First-principles data

Within DFT-r2SCAN, tetragonal intermetallic Mg2Pt9Zn in P4/mmm is found to have a D(EF) with spin-orbit interaction of 0.95 per eV per atom and an E_coh with spin-orbit coupling of 4.78 eV/atom.

layered Cs3Sb2I9 was studied in r2SCAN+rVV10, where its Sb-site Vzz equals -2.84 ×10²¹ V/m², its Sb quadrupolar asymmetry parameter ηQ equals 0.00, its Sb NQCC (absolute value) equals 37.3 MHz and its highest pure quadrupole resonance frequency of antimony equals 11.2 MHz.

monoclinic Ga3 In1 N3 Sb1 in Cm was studied in DFT-HSE06, where its mean atomic volume equals 16.0 Å3/atom.

Within DFT-HSE06, monoclinic Cl8 O1 Re2 in C2/m is found to have a calculated band gap of 1.20 eV.

Holes in Ba7Cl2F12 in P-6 was studied in r2SCAN+SOC (remark: The holes are so heavy that they may hop rather than move in bands, which the calculation assumes), where its S (600 K, doping 1e+18 cm⁻³) equals 750 μV K⁻¹, its S (600 K, doping 1e+19 cm⁻³) equals 552 μV K⁻¹, its S (600 K, doping 1e+20 cm⁻³) equals 353 μV K⁻¹ and its S (600 K, doping 1e+21 cm⁻³) equals 159 μV K⁻¹.

Within DFT-r2SCAN, hexagonal SrO (strontium oxide) in P63/mmc is found to have an ε∞ (isotropic average) of 3.618, a long-wavelength index of refraction (isotropic average) of 1.902 and a double refraction (ne − no) of 0.035. Experimentally, SrO (Fm-3m) has an electronic permittivity of 3.31 (square of refractive index, labelled sodium D line) and a refractive index of 1.87 (average index).

Y2Pd2Sn in Immm was studied in DFT-r2SCAN, where its enthalpy of formation equals -0.94 eV/atom.

the (710) orthorhombic intermetallic Zr5Pt2In4 surface in Pbam was studied in DFT-r2SCAN, where its electron work function equals 4.25 eV.

Within r2SCAN+rVV10, non-crystalline SiLaAlOxNy (Si:La:Al = 76:18:6, O:N = 41:59) (remark: a learned potential made the glass) is found to have a cv (harmonic, 500 K) of 0.705 J/g·K and a cv (harmonic, 600 K) of 0.749 J/g·K.

Within DFT (LDA), the (100) surface of TiV3 in P4/nmm (6.0 Å film) is found to have a calculated band gap of 0.00 eV.

Within DFT-r2SCAN, orthorhombic LiCoB4 (lithium cobalt boride) in Pbam is found to have a mean atomic volume of 8.1 Å3/atom.

an orthorhombic Sr2Si (001)/tetragonal PrSF (001) junction was studied in r2SCAN+rVV10 with HSE06 band edges (remark: 4f levels left out), where its valence band lineup (Sr2Si measured from PrSF) equals 2.40 eV and its conduction band lineup (Sr2Si measured from PrSF) equals 1.11 eV.

Within DFT-r2SCAN, monoclinic CaBiGaO5 (calcium bismuth gallium oxide) in C2/c (remark: has imaginary modes) is found to have an ε∞ of 4.26, a RI of 2.06, a birefringence Δn of 0.062, an electronic zero-frequency reflectivity R(0) of 0.121, an αel of 13.6 Å³ per formula unit and a highest infrared-active longitudinal optical mode frequency of 734 cm-1.

Within r2SCAN+rVV10, orthorhombic TlPtUSe3 (thallium platinum uranium selenide) in Cmcm is found to have a D(EF) with spin-orbit interaction of 0.46 per eV per atom.

Within r2SCAN+rVV10, a bilayer with GeH on top of ZrNCl is found to have an interlayer binding energy of 8.07 meV/Å^2, a separation between the two sheets of 2.65 Å and an interfacial dipole step ΔV of 0.0428 eV.

Within DFT-r2SCAN, rhombohedral Ti5Sn2C3 (titanium tin carbide) in R-3m is found to have a Fermi-level DOS projected onto Ti 3d orbitals (per eV per Ti atom) of 0.55, a Fermi-level DOS projected onto Sn 5s orbitals (per eV per Sn atom) of 0.017, a Fermi-level DOS projected onto Sn 5p orbitals (per eV per Sn atom) of 0.16 and a Fermi-level DOS projected onto C 2p orbitals (per eV per C atom) of 0.039.

cubic Cu3ZnCr4O12 (copper zinc chromium oxide) in Im-3 was studied in r2SCAN+U, where its electron occupation of the 2p subshell per oxygen atom equals 5.0 and its O 2p-band center vs. EF (occupied states) equals -3.79 eV.

monoclinic In1 S2 Sb1 in C2/m was studied in PET-OMat-S (machine-learned potential), where its Voigt–Reuss–Hill shear modulus equals 14.18 GPa, its Young's modulus (Voigt–Reuss–Hill average) equals 37.03 GPa, its Poisson's ratio from the Hill-averaged bulk and shear moduli equals 0.306, its longitudinal sound speed in the polycrystalline material equals 3.348 km s⁻¹, its S-wave velocity of the polycrystalline material equals 1.770 km s⁻¹ and its elastic-constant Debye temperature TD equals 195.0 K.

CaRuRhAs2 in I-4m2 was studied in DFT-r2SCAN, where its elastic stiffness C11 equals 199 GPa, its elastic stiffness C12 equals 91.4 GPa, its elastic stiffness C13 equals 55.6 GPa, its elastic stiffness C33 equals 61.5 GPa, its elastic stiffness C44 equals 14.3 GPa and its elastic stiffness C66 equals 94.9 GPa.

The (100) face of monoclinic ZrS2 (zirconium sulfide) in P21/m (9.6 Å thick) was studied in DFT-HSE06, where its calculated direct band gap equals 2.021 eV.

Within DFT-HSE06, NaGeSb in P63mc (-1% biaxial strain in the (0001) plane) is found to have a mean atomic volume of 27.6 Å3/atom.

monoclinic Li3PtO4 (lithium platinum oxide) in P2/c was studied in DFT-HSE06, where its calculated band gap equals 1.00 eV.

Within DFT-r2SCAN, NaTaO2 in P63/mmc is found to have an enthalpy of formation of -2.44 eV/atom.

orthorhombic intermetallic Sr2MnPt2 in Immm was studied in DFT-r2SCAN, where its net magnetic moment μ equals 0.00 μB/atom.